Simulation summary

Calculations on Zn<sub>29.4</sub>Al<sub>14.2</sub>In<sub>2.3</sub>O<sub>54.1</sub> glass with r2SCAN+rVV10 (remark: a learned potential made the glass) yield a minimum thermal conductivity at 300 K (Cahill-Pohl model) of 1.0 W m-1 K-1, a Cahill–Pohl κ<sub>min</sub>(T → ∞) of 1.2 W m-1 K-1, a longitudinal sound velocity of 5.67 km s⁻¹ and a v<sub>T</sub> of 2.82 km s⁻¹. Calculations on Si<sub>25.2</sub>Y<sub>9.8</sub>O<sub>65</sub> glass with a learned potential yield a ρ<sub>mass</sub> of 3.019 g cm⁻³, a number of atoms per unit volume of 69.452 atoms/nm³ and a mean cationic coordination number of 4.641. With r2SCAN, we obtain for rhombohedral CaSb<sub>2</sub>SnO<sub>6</sub> (R3) (remark: doubtful) a formation energy of -1.86 eV atom⁻¹. Calculations on a platinum(001)/sodium tantalate (120) (orthorhombic perovskite type) stack with r2SCAN+rVV10 (remark: this method failed a lab check: a work of adhesion's change between two substrates) yield an interfacial work of separation of 1.06 J/m², a W<sub>ad</sub> (capped at 2γ_metal) of 1.06 J/m² and a wetting angle θ of 125 degrees. Calculations on the La<sub>x</sub>Bi<sub>1−x</sub>ScO<sub>3</sub> (x = 0.5)–bismuth indate heterointerface grown on La<sub>0.5</sub>Bi<sub>0.5</sub>ScO<sub>3</sub>(001) with a dielectric-dependent hybrid + SOC yield a VBO (La<sub>0.5</sub>Bi<sub>0.5</sub>ScO<sub>3</sub> relative to BiInO<sub>3</sub>) of -0.102 eV, a theoretical bandgap of La<sub>0.5</sub>Bi<sub>0.5</sub>ScO<sub>3</sub> of 3.841 eV and a theoretical bandgap of BiInO<sub>3</sub> of 3.520 eV. Calculations on K3Ca2PaTe6 (C2/m) with r2SCAN+rVV10 yield an avg. Bader charge (K) of 0.79 e, an avg. Bader charge (Ca) of 1.47 e, an avg. Bader charge (Pa) of 1.97 e and an avg. Bader charge (Te) of -1.22 e. Calculations on cubic tungsten(VI) oxide with HSE06 (remark: doubtful) yield a lowest ω<sub>opt</sub>(Γ) (< 0 if imaginary) of -332.8 cm⁻¹. Calculations on hexagonal VAu<sub>2</sub> (P6/mmm) (on the lattice of NbAu2) with PBEsol (remark: doubtful: a missing or small moment may come from starting with too little spin, or none) yield an elastic tensor component C<sub>13</sub> of 48.61 GPa, an elastic tensor component C<sub>33</sub> of 312.9 GPa, an elastic tensor component C<sub>44</sub> of 19.75 GPa and a maximum spin magnetic moment on a single atom of 0.000 μ_B. Calculations on tetragonal BaIr<sub>2</sub>Al<sub>2</sub> (P4/nmm) with r2SCAN yield an electronic density of states N(E<sub>F</sub>) with SO coupling of 0.34 per eV per atom. Calculations on In3TeCl7 (Cm) with r2SCAN+rVV10 yield a hull distance of 37 meV per atom, an energy of cohesion of 3.05 eV atom⁻¹, a mass per unit volume of 3.86 g cm⁻³ and a formation enthalpy with spin-orbit coupling of -1.264 eV atom⁻¹. Calculations on orthorhombic cesium difluorophosphate (CsPO<sub>2</sub>F<sub>2</sub>) (Pnma) with r2SCAN + SOC yield a magnitude of the valence-band spin splitting of 0.00 meV, a linear-in-k valence-band spin-splitting parameter of 0.00 eV Å, a CB spin splitting of 0.00 meV and a spin-splitting coefficient α for conduction electrons of 0.00 eV Å. With rVV10, we obtain for orthorhombic LiSbS<sub>2</sub> (Pnma) a lowest ω<sub>opt</sub>(Γ) (< 0 if imaginary) of 18.46 cm⁻¹. With r2SCAN+rVV10, we obtain for Ba2GeSe (Cmcm) an ε′(633 nm) of 7.6 and an imaginary relative permittivity (2nk) at 633 nm of 4.9. With r2SCAN, we obtain for tetragonal Ba<sub>2</sub>ScPd<sub>3</sub>As<sub>4</sub> (P-4m2) a C11 of 132 GPa, a C12 of 49.1 GPa, a C13 of 52.9 GPa, a C33 of 97.0 GPa, a C44 of 45.2 GPa and a C66 of 27.4 GPa. Calculations on orthorhombic KBa<sub>2</sub>NpO<sub>5</sub> (Immm) with r2SCAN+U yield a hull distance of 43 meV per atom and a mass per unit volume of 5.94 g cm⁻³. With PET-OMAD-S (machine-learned potential), we obtain for moncheite (platinum ditelluride) an elastic tensor component C<sub>44</sub> of 20.74 GPa, a Poisson's ratio from the Hill-averaged bulk and shear moduli of 0.332, a longitudinal sound velocity v<sub>l</sub> (polycrystalline) of 3.042 km s⁻¹, a transverse acoustic velocity v<sub>T</sub> in polycrystalline form of 1.524 km s⁻¹ and a θ<sub>D</sub>^el of 175.4 K. With r2SCAN, we obtain for orthorhombic Ca<sub>3</sub>Ga<sub>2</sub> (Immm) a C11 of 78.2 GPa, a C12 of 5.7 GPa, a C13 of 35.5 GPa, a C22 of 117 GPa, a C23 of 9.9 GPa and a C33 of 39.3 GPa. With r2SCAN, we obtain for La2MgHfO6 (P21/c) (at 300 K) an a-axis κ<sub>ph</sub> within one 100 nm crystallite of 2.6 W m-1 K-1, a κ<sub>L</sub> along b in a single 100 nm grain of 2.4 W m-1 K-1 and a lattice contribution to the thermal conductivity along c within one grain of size 100 nm of 2.7 W m-1 K-1. Calculations on tetragonal MgCo<sub>4</sub>Ge<sub>6</sub> (I-42m) with r2SCAN yield a C11 of 265 GPa, a C12 of 71.2 GPa, a C13 of 81.6 GPa, a C33 of 277 GPa, a C44 of 90.1 GPa and a C66 of 39.5 GPa. Calculations on monoclinic C<sub>12</sub>H<sub>11</sub>ClO (Cc) with r2SCAN+rVV10 yield a C44 of 6.3 GPa, a C55 of 10.1 GPa, a C66 of 6.5 GPa, a C15 of 7.8 GPa, a C25 of 1.8 GPa and a C35 of -2.3 GPa. Calculations on double perovskite Sr<sub>2</sub>NdTaO<sub>6</sub> with HSE06 (remark: 4f levels left out) yield a theoretical lowest direct bandgap of 5.44 eV and a theoretical fundamental gap including spin–orbit effects of 5.23 eV. Calculations on Mg<sub>Al</sub> in chalcopyrite copper aluminum disulfide (in the growth that favours it most) with r2SCAN with HSE06 band edges yield a formation energy E<sub>f</sub> of the defect with charge 0 for a Fermi level at the top of the valence band of 1.23 eV and a formation energy E<sub>f</sub> of the defect with charge -1 for a Fermi level at the top of the valence band of 1.35 eV. With r2SCAN, we obtain for tetragonal Ca<sub>2</sub>MgRh<sub>5</sub>Si<sub>2</sub> (P4/mbm) a ρλ product along the least favorable axis of 29.4 ×10⁻¹⁶ Ω m². Calculations on Tl2Ba4O6(CO3) (Cm) with r2SCAN yield a hull distance of 0.0 meV per atom, an energy of cohesion of 4.96 eV atom⁻¹, a mass per unit volume of 6.64 g cm⁻³ and a formation enthalpy with spin-orbit coupling of -2.111 eV atom⁻¹. Calculations on tetragonal Ca<sub>2</sub>MgPt<sub>4</sub>Si<sub>3</sub> (P-4m2) with r2SCAN yield an ε′(633 nm) of -8.9 and an imaginary relative permittivity (2nk) at 633 nm of 12. When Mg2SnS4 (orthorhombic, Pnma) is measured, the density is 3.237 g/cm³ (single crystal, calculated from X-ray cell). With HSE06, we obtain for Mg2SnS4 (I-42m) a lattice constant a of 5.832 Å, a unit-cell parameter c of 10.51 Å, a mass per unit volume of 2.745 g cm⁻³, an avg. NN distance r<sub>NN</sub> of 2.411 Å, a shortest S nearest-neighbour distance of 2.392 Å and a maximum first-shell bond length around sulfur of 2.457 Å. With r2SCAN+U, we obtain for monoclinic Cs<sub>2</sub>Li<sub>2</sub>PuO<sub>4</sub> (C2/m) a hull distance of 0.0 meV per atom and a mass per unit volume of 6.55 g cm⁻³. With PBE, we obtain for C14 HfAl<sub>2</sub> a formation energy of -0.44 eV atom⁻¹. Calculations on trigonal TlMnAlF<sub>6</sub> (P312) with HSE06 yield a theoretical electronic band gap of 5.51 eV. With r2SCAN+U, we obtain for LiCr2VO6 (R3) a hull distance of 56 meV per atom and a mass per unit volume of 4.46 g cm⁻³. Calculations on tetragonal ScFeCo<sub>2</sub>C (P4/mmm) with r2SCAN (remark: metallic, and in good metals electrons carry most of the heat) yield a ratio of bulk to shear moduli (K/G) of 1.81, a longitudinal sound velocity v<sub>L</sub> of 6.52 km s⁻¹, a shear wave velocity of 3.68 km s⁻¹, an average sound speed v<sub>avg</sub> of 4.09 km s⁻¹, a θ<sub>D</sub> of 543 K and a minimum phonon thermal conductivity of 1.5 W m-1 K-1. With r2SCAN, we obtain for tetragonal La<sub>2</sub>Rh<sub>4</sub>Ge<sub>3</sub>P (P-4m2) a λ<sub>dip</sub> (reflectance) of 600 nm and a reflectance R(λ<sub>dip</sub>) of 42 %.